DFT results

| formula | symmetry | theory | result |
|---|---|---|---|
| tetragonal FeRh4Zn2Sn | P4/mmm, No. 123 | r2SCAN meta-GGA | DOS at the Fermi level 0.19 per eV per atom |
| cubic CaAu2Sb | Fm-3m, No. 225 | r2SCAN meta-GGA | real part of the dielectric function at 633 nm -13; imaginary part of the dielectric function at 633 nm 13 |